Computed values

ZrSc₃P₄ (space group P6₃/mmc, No. 194) | r²SCAN | magnetic moment: 0.00 μ_B/atom
YCoNi (space group Imma) | r²SCAN | magnetic moment: 0.00 μ_B/atom
MnPtCu2 (space group I4/mmm) | r²SCAN | magnetic moment: 1.09 μ_B/atom
CoTe2 (space group Pa-3) | r2SCAN+rVV10 | magnetic moment: 0.32 μ_B/atom
YCu2PuO2S2 (space group P4mm) | r²SCAN | magnetic moment: 0.62 μ_B/atom
NpAg₂K₂Se₄ (space group C2/m, No. 12) | r2SCAN+rVV10 | magnetic moment: 0.00 μ_B/atom
IrCoMnGe (space group F4̄3m, No. 216) | r²SCAN | magnetic moment: 1.25 μ_B/atom
AlCoV (space group Cmcm, No. 63) | r²SCAN | magnetic moment: 0.00 μ_B/atom
ilmenite-type silver bismuthate | r2SCANh | magnetic moment: 0.00 μ_B/atom
InScO₃ (space group R3̄, No. 148) | HSE06 | magnetic moment: 0.00 μ_B/atom
KLiSi2O5 (space group P21) | r2SCAN+rVV10 | magnetic moment: 0.00 μ_B/atom
IrRhSr₂ (space group Cm, No. 8) | r2SCAN+rVV10 | magnetic moment: 0.00 μ_B/atom
KCoFeP₂O₈ (space group P2₁/c, No. 14) | r2SCAN+U | magnetic moment: 0.15 μ_B/atom
Eu₂RbI₅ (space group P2₁/c, No. 14) | r2SCAN+rVV10 | magnetic moment: 1.75 μ_B/atom
PuInO₄ (space group Cmmm, No. 65) | r²SCAN | magnetic moment: 0.00 μ_B/atom
CaMgNi10 (space group Pmmm) | r²SCAN | magnetic moment: 0.44 μ_B/atom